Computed values

Crystal & Space group & Theory & Remark & Total magnetic moment per formula unit [μB] \\
\hline
Lu$_2$FeIr$_3$ & P6$_3$/mmc & r2SCAN meta-GGA & - & 0.00 \\
TlAgTe & P213 & r2SCAN meta-GGA & - & 0.00 \\
Fe$_2$Pd$_2$Ni$_3$Pt$_3$ & P1 & r2SCAN meta-GGA & another spin order may be lower & 10.52 \\
Lu$_2$ZnGeO$_6$ & P2$_1$/c & r2SCAN meta-GGA & - & 0.00 \\
LiIrAl2 & Fm-3m & r²SCAN+rVV10 & - & 0.00 \\
BeHfTe & P4/nmm & r2SCAN meta-GGA & - & 0.00 \\
CuSi$_3$ & Cmmm & r2SCAN meta-GGA & - & 0.00 \\
Sr2CaTeO6 & P21/c & r2SCAN meta-GGA & - & 0.00 \\
Eu2CuZn & R3m & r²SCAN+D3(BJ) & another spin order may be lower & 15.25 \\
NiAs-type CrAs & - & GGA-PBE & other calculations of this phase find no net moment & 2.27 \\
K$_2$SnSi$_3$As$_6$ & C2/c & r2SCAN meta-GGA & - & 0.00 \\
HgHfSe$_2$ & P-3m1 & r²SCAN+rVV10 & - & 0.00 \\
Cu$_2$O$_2$(SeO$_4$) & C2/c & r²SCAN+rVV10 & - & 0.00 \\
K$_4$O(O$_2$) & C2/m & r²SCAN+rVV10 & - & 0.00 \\
KMnAs & P4/nmm & rev-vdW-DF2 & not the ground state & 1.83 \\
MgH$_2$SO$_4$F$_2$ & C2/c & r²SCAN+rVV10 & - & 0.00 \\